PET-MAD-S 1.6 (machine-learned potential) gives Hg$_5$Se$_2$Te$_3$ in No. 160 a lowest q = 0 optical phonon frequency ν$_{opt}$ (minus sign if imaginary) of 10.35 1/cm.
r2SCAN+U gives Mn$_2$K$_3$O$_8$ in No. 166 a volume per atom of 15.4 Å³/atom.
r2SCAN+rVV10 gives melt-quenched amorphous Si$_{0.68}$Al$_{0.32}$O$_{1.84}$ (remark: a learned potential made the glass) a harmonic vibrational heat capacity per unit mass at 500 K of 0.983 J/(g K) and a harmonic vibrational heat capacity per unit mass at 600 K of 1.05 J/(g K).
r2SCAN+U predicts that Rh$_3$FeZn$_2$O$_8$ in No. 166 has a band gap pressure coefficient of -1.4 meV/GPa, a calculated change in band gap per unit volumetric strain of 0.26 eV, a calculated dE_g^dir/d ln V of -2.09 eV, a d ln μ/d ln V of the magnetic moment μ of 0.05 and a bulk modulus −V(∂P/∂V) of 195 GPa.
r2SCAN meta-GGA gives NpNaF$_5$ in No. 15 an average electron effective mass of 13.00 m_0.
r2SCAN shifted to the HSE06 gap gives Fr2PtF6 in P-3m1 a zero-frequency electronic refractive index of 1.63, a high-frequency dielectric constant of 2.65, a refractive index at a wavelength of 589 nm of 1.64, a long-wavelength birefringence of 0.018, a birefringence (λ = 589 nm) of 0.018 and an Abbe number of 58.
DFT (PBEsol) gives Ru$_2$FeMn in No. 40 a bulk modulus K of 239 GPa.
r2SCAN meta-GGA predicts that AuPd$_3$Yb$_2$Si$_4$ in No. 115 has a ρλ along the worst axis of 14.0 ×10⁻¹⁶ Ω m².
r2SCAN+U+rVV10 predicts that Sc$_2$FeCuO$_5$ in No. 187 has an energy gain ΔE of the lowest spin order identified, collinear or noncollinear, vs. the candidate's own order of 16.7 meV per magnetic atom, a non-collinear energy gain ΔE at fixed cell and atomic positions of 21.2 meV per magnetic atom, an angle between the closest noncollinear magnetic moments of 120 degrees, an energy lowering from the most stable collinear to a non-collinear spin structure of 16.7 meV per magnetic atom, an energy gain of noncoplanar order over the lowest coplanar or collinear state of 0.0 meV per magnetic atom and a ΔE = E(FM) − E(lowest order, noncollinear included) of 259 meV per magnetic atom.
r2SCAN meta-GGA predicts that Ag3AuZn in C2/m has an ε′(633 nm) of -19 and an imaginary part of the dielectric function at 633 nm of 4.3.
r2SCAN meta-GGA predicts that RhNb$_2$Hf$_2$ in No. 139 has a shear modulus μ of 57.2 GPa, a Young's modulus of elasticity of 154 GPa, a Poisson's ratio ν of 0.34, a crystal density of 11.7 g/cm3, a bulk modulus −V(∂P/∂V) of 163 GPa and an elastic anisotropy index Aᵁ of 0.03.
r2SCAN with HSE06 band edges predicts that a strontium antisite on the magnesium site in MgSrSi in No. 62 (in the growth regime where the defect forms most readily) has a formation energy in the 0 charge state with the Fermi level at the valence band maximum of 0.62 eV.